{"formula": "K2TiSiO5", "sg": "No. 12", "case": "compare: mixture", "xc": "DFT-PBEsol", "PBEsol band gap [eV]": 3.80}
{"formula": "NaZnNi2O4", "sg": "No. 12", "case": "compare: mixture", "xc": "DFT-PBEsol", "PBEsol band gap [eV]": 0.00}